First-principles data

compound, symmetry, system, theory, result
Li3Cs2At5, #12, -, HSE06, softest optical mode frequency at q = 0 (negative if unstable) 18.68 cm-1
ScSr2O3Cl, #129, -, SevenNet-l3i5+D3(BJ) (machine-learned potential), softest optical mode frequency at q = 0 (negative if unstable) 49.26 cm-1
Cd4SeTe3, #6, -0.5% biaxial strain in the (001) plane, bond-order (force field), softest optical mode frequency at q = 0 (negative if unstable) 49.50 cm-1
CdLiNaO2, #12, +0.75% biaxial strain in the (001) plane, PBEsol, softest optical mode frequency at q = 0 (negative if unstable) 47.66 cm-1
Co2Zr2Y, #139, -, MACE-MPA-0 (machine-learned potential), softest optical mode frequency at q = 0 (negative if unstable) 78.48 cm-1
SnAg4Au, #12, -, PBEsol, softest optical mode frequency at q = 0 (negative if unstable) 60.29 cm-1
GaCuC4N4, #215, -, r2SCAN, softest optical mode frequency at q = 0 (negative if unstable) 62.99 cm-1; mean clamped-ion dielectric constant 2.784; static refractive index n(0) averaged over directions 1.669; optical anisotropy Δn (ne − no) 0.000
NiPdFe, #12, -, MACE-MPA-0 (machine-learned potential), softest optical mode frequency at q = 0 (negative if unstable) 131.6 cm-1
PtRh7, #225, -, PET-OMAD-S (machine-learned potential), softest optical mode frequency at q = 0 (negative if unstable) 128.3 cm-1
Ir4As4Se3S, #146, -, PET-OMAD-S (machine-learned potential), softest optical mode frequency at q = 0 (negative if unstable) 106.0 cm-1
CoGeSi, #216, -, N12, softest optical mode frequency at q = 0 (negative if unstable) 243.4 cm-1
PdS2F, #20, -, PBEsol, softest optical mode frequency at q = 0 (negative if unstable) 105.9 cm-1
ScAl3N4, P3m1, -1% biaxial strain in the (0001) plane, PBEsol, "softest optical mode frequency at q = 0 (negative if unstable) 111.8 cm-1; lattice thermal conductivity at 300 K, averaged over x, y and z 94.69 W/mK; basal-plane (⊥ c) lattice thermal conductivity at T = 300 K 121.1 W/mK; κL,c(300 K) 41.90 W/mK; κl,avg (300 K, no isotope scattering) 94.76 W/mK"
WGe5C6, #21, -, GFN1-xTB (tight binding), softest optical mode frequency at q = 0 (negative if unstable) 104.3 cm-1
AlIn5N4As2, #156, -, PBEsol, softest optical mode frequency at q = 0 (negative if unstable) 21.73 cm-1
NaClF2, P63/mmc, -, r2SCAN, softest optical mode frequency at q = 0 (negative if unstable) -32.65 cm-1; mean clamped-ion dielectric constant 2.235; static refractive index n(0) averaged over directions 1.495; optical anisotropy Δn (ne − no) 0.344
Sn2PtSrSi, #107, -, PBEsol, softest optical mode frequency at q = 0 (negative if unstable) 82.42 cm-1
TaTiC, #11, -, SevenNet-0 (machine-learned potential), softest optical mode frequency at q = 0 (negative if unstable) 120.2 cm-1
SnSeTe, P-3m1, -, rev-vdW-DF2, softest optical mode frequency at q = 0 (negative if unstable) 35.76 cm-1
Pt7Zn, Fm-3m, -, r2SCAN, softest optical mode frequency at q = 0 (negative if unstable) 73.04 cm-1; electron-phonon coupling constant λ 0.481; electron mean free path (EMFP) at 300 K 6.110 nm
Pt4Mo, #87, +1% biaxial strain in the (001) plane, HSE06, softest optical mode frequency at q = 0 (negative if unstable) 111.0 cm-1
ZnCu4Hf, #216, -, PBEsol, softest optical mode frequency at q = 0 (negative if unstable) 97.08 cm-1
SnMgLi2Se4, #10, -, PBEsol, softest optical mode frequency at q = 0 (negative if unstable) 54.79 cm-1
BeCdSSe, R3m, -, PET-MAD-S 1.6 (machine-learned potential), "softest optical mode frequency at q = 0 (negative if unstable) 80.74 cm-1; lattice thermal conductivity at 300 K, averaged over x, y and z 4.157 W/mK; basal-plane (⊥ c) lattice thermal conductivity at T = 300 K 3.495 W/mK; κL,c(300 K) 5.482 W/mK; κl,avg (300 K, no isotope scattering) 4.267 W/mK"
In2B4N3P3, #21, -, PET-OMAD-S (machine-learned potential), softest optical mode frequency at q = 0 (negative if unstable) -72.14 cm-1
K2CuAuO4, Amm2, on the lattice of Rb2CuAuO4, HSE06, softest optical mode frequency at q = 0 (negative if unstable) 55.77 cm-1
bismuth metasilicate, #36, -, r2SCAN, softest optical mode frequency at q = 0 (negative if unstable) 55.51 cm-1; mean clamped-ion dielectric constant 4.551; static refractive index n(0) averaged over directions 2.133
MoW2Nb2Ta, #65, -, PBEsol, softest optical mode frequency at q = 0 (negative if unstable) 62.44 cm-1
PbCdAg2S2Se2, #42, +3.6% shear strain between [100] and [010], r2SCAN, softest optical mode frequency at q = 0 (negative if unstable) 26.47 cm-1
TiMo2S8, P-3m1, -, GFN1-xTB (tight binding), softest optical mode frequency at q = 0 (negative if unstable) 52.29 cm-1
titanium, #70, -, PBEsol, softest optical mode frequency at q = 0 (negative if unstable) 53.24 cm-1
ZnCu2Sr, #166, -, PBEsol, softest optical mode frequency at q = 0 (negative if unstable) 70.42 cm-1; 300 K lattice-scattering resistivity in the basal plane 7.488 micro-ohm cm; phonon-limited electrical resistivity ρc at 300 K 25.29 micro-ohm cm; electron-phonon coupling constant λ 0.340; electron mean free path (EMFP) at 300 K 11.65 nm